Computed values

formula  space group  case  method  remark  calculated band gap [eV]  measured
tetragonal VMo3Cu4Al4  I4mm  at 8 GPa  DFT-r2SCAN  -  0.0  -
β-TaNO  -  -  DFT-HSE06  -  3.1  band gap = 2.5 eV
KNdPdO3  C2/m  -  DD-r²SCANH  4f levels left out  2.8  -
tetragonal Tl3Mg2F7  I4/mmm  -  DFT-r2SCAN  -  4.0  -